We ran r2SCAN on ZnRu$_3$ (P$\bar{6}$m2) and found that its nearest neighbours (Ru–Ru) is 2.59 Å and its nearest neighbours (Ru–Zn) is 2.70 Å.